Simulation summary

Within r2SCAN+U, rhombohedral LaNiO3 is found to have a mean linear CTE at 300 K of 10.4 10⁻⁶/K, a coefficient of thermal expansion at 300 K in the full quasiharmonic approximation of 11.1 10⁻⁶/K, an electronic contribution to the thermal expansion coefficient of 0.1 10⁻⁶/K, an average Gruneisen parameter at 300 K of 1.73, a thermal pressure coefficient at 300 K of 5.2 MPa/K and a zero-point volume expansion of 0.76 % of volume. In experiments on it, the linear thermal expansion coefficient is 12.3 10⁻⁶/K (298 to 1073 K, oxygen-nonstoichiometric (3-δ), may include chemical expansion).